Fe$_{3}$Mn$_{9}$Y (C2/m, #12) was studied in r2SCAN, where its bare plasma frequency ω$_{pl}$ equals 2.28 eV, its Fermi-surface rms average of v$_{F}$ equals 2.18 ×10⁵ m/s, its interconnect figure of merit ρλ equals 22.7 ×10⁻¹⁶ Ω m², its minimum plasma frequency equals 1.93 eV, its maximum Drude plasma frequency equals 2.79 eV and its ρ$_{0λ}$ along the best axis equals 16.0 ×10⁻¹⁶ Ω m².